formula	space group	system	method	result
La2MnCoSi6	Amm2	-	MGGAC	D(E) averaged from about 0.2 eV below to about 0.2 eV above E_F 0.404 states/eV per atom
NbNi₆Si	P-6m2, No. 187	-	vdW-DF-cx	D(E) averaged from about 0.2 eV below to about 0.2 eV above E_F 0.423 states/eV per atom
Nb₂WAl₃	R-3m, No. 166	-	optB86b-vdW	D(E) averaged from about 0.2 eV below to about 0.2 eV above E_F 0.641 states/eV per atom
V₃Mo	Fm-3m, No. 225	-	MS2	D(E) averaged from about 0.2 eV below to about 0.2 eV above E_F 1.490 states/eV per atom; Fermi velocity averaged over the Fermi surface 4.011 10⁵ m/s
YCuO3	R-3c	-	HSE12s	D(E) averaged from about 0.2 eV below to about 0.2 eV above E_F 0.159 states/eV per atom
Zr₂InMg	P4/mmm, No. 123	cell parameters taken from Zr₂InAl	PBEsol	D(E) averaged from about 0.2 eV below to about 0.2 eV above E_F 0.850 states/eV per atom; Fermi velocity averaged over the Fermi surface 3.261 10⁵ m/s; unscreened plasma energy averaged over polarisation directions 4.264 eV; ħω_p,ab 4.851 eV; Drude plasma frequency for light polarized along c 2.735 eV; mean ρ_0 × λ over crystal directions 11.54 10⁻¹⁶ Ω m²
silver difluoride	Immm, No. 71	under biaxial strain of +1.5% in the (010) plane	rev-vdW-DF2	D(E) averaged from about 0.2 eV below to about 0.2 eV above E_F 0.597 states/eV per atom; Fermi velocity averaged over the Fermi surface 1.955 10⁵ m/s; elastic strain energy 2.147 meV atom⁻¹; mean in-plane stress σ_∥ (positive = tensile) 1.708 GPa
Pt8Sn	I4/mmm	-	PBEsol	D(E) averaged from about 0.2 eV below to about 0.2 eV above E_F 0.986 states/eV per atom